Computed values

Ru(0001) on CeO2(111) (fluorite structure) by r2SCAN+rVV10 with HSE06 band edges -> φBn 0.81 eV
TmAu (110) [Pm-3m]/La2SiO5 (100) [P2_1/c] contact by r2SCAN+rVV10 with HSE06 band edges (remark: this method failed a lab check: a barrier's change between two metals on one substrate; 4f levels left out) -> φBn 1.61 eV, φBp 4.63 eV
Ir2P on GaN (10-10) by r2SCAN with HSE06 band edges (remark: this method failed its lab check) -> φBn 0.67 eV, φBp 2.49 eV
B0.6Al0.4O0.91N0.39/4H-SiC gate stack by r2SCAN with hybrid band edges (remark: a learned potential made the glass; this method failed a lab check: barrier for electrons) -> conduction band offset of B0.6Al0.4O0.91N0.39 with respect to 4H-SiC 2.135 eV
V on InGaAs2(110) by r2SCAN with HSE06 band edges (remark: this method failed a lab check: a barrier's change between two contacts on one III–V crystal; this method failed a lab check: a barrier's change between two nitrides or other such compounds on Si or Ge) -> φBn 0.00273 eV, φBp 0.516 eV
Ti3Rh5 on Ge (111) by r2SCAN with HSE06 band edges (remark: this method failed its lab check) -> φBn 0.65 eV, φBp 0.00 eV
Pd (111) [Fm-3m]/MoTe2 (0001) [P6_3/mmc] contact by r2SCAN+rVV10 with HSE06 band edges (remark: this method failed a lab check: a barrier's change between two metals on one substrate) -> φBn 0.60 eV, φBp 0.61 eV; vs experiment: Pd on MoTe2: Schottky barrier for electrons = 0.42 eV (thin flake, using measured gap of 0.82 eV, FET transfer characteristics), Schottky barrier for holes = 0.4 eV (thin flake, using measured gap of 0.82 eV, FET transfer characteristics)
Rh (111)/1L-WSSe (S side down) by r2SCAN+rVV10 with HSE06 band edges (remark: this method failed a lab check: a barrier's change between two contacts, against spectra) -> φBn 0.800 eV, φBp 1.13 eV
FePt (001) [P4/mmm]/ZnAl2O4 (100) [Fd-3m] contact by r2SCAN+rVV10 with HSE06 band edges (remark: this method failed a lab check: a barrier's change between two metals on one substrate) -> φBn 3.59 eV, φBp 2.45 eV
ZrIr3 (110) [Pm-3m]/RuSi (110) [P2_13] contact by r2SCAN+rVV10 with HSE06 band edges (remark: this method failed a lab check: a barrier's change between two metals on one substrate) -> φBn 0.42 eV, φBp 0.28 eV
Sr0.6Sc0.4O1.2/4H-SiC gate stack by r2SCAN with hybrid band edges (remark: a learned potential made the glass; this method failed a lab check: barrier for electrons) -> conduction band offset of Sr0.6Sc0.4O1.2 with respect to 4H-SiC 0.099 eV
Pt (100) [Fm-3m]/Hg2GeSe4 (001) [I-4] contact by r2SCAN+rVV10 with HSE06 band edges (remark: this method failed a lab check: a barrier's change between two metals on one substrate) -> φBn 0.226 eV, φBp 0.894 eV
Pnma NiSi(001) on C2/c CaGa4O7(110) by r2SCAN+rVV10 with HSE06 band edges (remark: this method failed a lab check: a barrier's change between two metals on one substrate) -> φBn 0.547 eV, φBp 3.94 eV
Mo2N (001) [I4_1/amd]/AlN (10-10) [P6_3mc] contact by r2SCAN+rVV10 with HSE06 band edges (remark: this method failed a lab check: a barrier's change between two metals on one substrate) -> φBn 2.86 eV, φBp 2.78 eV
MoSi2 (001) [I4/mmm]/P2O5 (100) [Pnma] contact by r2SCAN+rVV10 with HSE06 band edges (remark: this method failed a lab check: a barrier's change between two metals on one substrate) -> φBn 1.09 eV, φBp 6.51 eV
C49-TiSi2 on Si(110), with segregated As by r2SCAN with HSE06 band edges (remark: this method failed its lab check) -> φBn 0.37 eV, φBp 0.75 eV